compound, symmetry, system, method, remark, transition level above valence band (0/-1) [eV], transition level below conduction band (0/-1) [eV]
LaO9Sb3, "Cmcm, no. 63", substitutional Mg on the La site, DD-RSH-CAM, further charges may be stable, 2.01, 3.05